At the DFT-r2SCAN level, Na2La3O10B3 [Cm] shows a cell volume of 501.8 Å³, a number of formula units Z of 2 and a volume per atom of 13.94 Å³.
According to DFT-r2SCAN, RbCsBr2 [R-3m] has a cell volume (hexagonal axes) of 541.4 Å³ and a number of formula units Z of 3.